At the DFT-r2SCAN level, YNi4Zn (F-43m) shows an absorption cross section per unit volume of a small sphere in water from 400 to 700 nm of 21 μm²/μm³ and an absorption cross section per unit volume of a small sphere in water from 700 to 1350 nm of 3.9 μm²/μm³.